Simulation summary

When tetragonal B2BaRu2 (No. 139) is calculated with r²SCAN, the magnetic moment is 0.00 μB per formula unit.